Computed values

When the (010) facet of HfTiCSi in Pmc2₁, No. 26 (film thickness 9.6 Å) is calculated with DFT (r2SCAN) (remark: doubtful: it includes the strain energy of another functional's geometry), the surface energy is 2.13 J/m².